{"compound": "BaSbH", "space_group": "P1, no. 1", "method": "SevenNet-0 (machine-learned potential)", "unit-cell volume (Z = 2) [Å³]": 177.4}
{"compound": "intermetallic NiNbAl2", "space_group": "P4/mmm, no. 123", "method": "OFR2", "unit cell volume (Z = 1) [Å³]": 56.80}
{"compound": "magnesium thallium tin arsenide Mg2TlSn2As5", "space_group": "C2, no. 5", "method": "r²SCAN", "unit-cell volume (80 atoms) [Å³]": 2262}
{"compound": "Cu2Ag6Zn3Si2", "space_group": "P-43m", "method": "r²SCAN", "cell volume [Å³]": 788.8, "number of atoms in the cell": 52}
{"compound": "gadolinium gold telluride GdAuTe2", "space_group": "P-421m, no. 113", "method": "r²SCAN", "cell volume [Å³]": 235.6, "number of atoms in the cell": 8, "volume per atom [Å³]": 29.45}
{"compound": "CSi7", "space_group": "R3", "method": "PBE", "volume of the unit cell (hexagonal axes) [Å³]": 383.0, "number of formula units Z": 3}
{"compound": "hafnium titanium molybdenum sulfide HfTi3MoS10", "space_group": "P3m1, no. 156", "method": "rev-vdW-DF2", "conventional cell volume [Å³]": 285.5, "number of formula units Z": 1, "volume per atom [Å³]": 19.03}
{"compound": "cubic BaSnO3", "method": "r²SCANh", "unit cell volume [Å³]": 69.85, "number of formula units Z": 1}
{"compound": "Sc2O2Te", "space_group": "P-3m1, no. 164", "method": "SevenNet-0 (machine-learned potential)", "unit cell volume (Z = 1) [Å³]": 82.02}
{"compound": "MoGeSi", "space_group": "I4mm, no. 107", "method": "PET-OMat-S (machine-learned potential)", "unit cell volume (6 atoms) [Å³]": 86.63}
{"compound": "intermetallic Fe2Pt", "space_group": "P-3m1, no. 164", "method": "HSE06", "volume of the conventional unit cell (6 atoms) [Å³]": 83.25, "volume per atom [Å³]": 13.87}
{"compound": "ordered Cu2ZnSi0.5Ge0.5Se2Te2", "space_group": "Amm2, no. 38", "method": "PBEsol", "cell volume V [Å³]": 758.3, "number of atoms in the cell": 32}
{"compound": "Hf5SiN8", "space_group": "I-4", "method": "PET-OMat-S (machine-learned potential)", "cell volume V [Å³]": 369.4, "number of atoms in the cell": 28}
{"compound": "Ca3Al4Sn2", "space_group": "P-62m", "method": "PBEsol", "unit cell volume [Å³]": 208.8, "number of atoms in the cell": 9, "volume per atom [Å³]": 23.20}
{"compound": "ordered Ba0.5Sr0.5TiO3", "space_group": "Cm, no. 8", "method": "r²SCANh", "unit cell volume (20 atoms) [Å³]": 247.4}
{"compound": "molybdenum iron phosphide MoFeP", "space_group": "Pnma, no. 62", "method": "r²SCAN", "cell volume V (Z = 4) [Å³]": 143.3}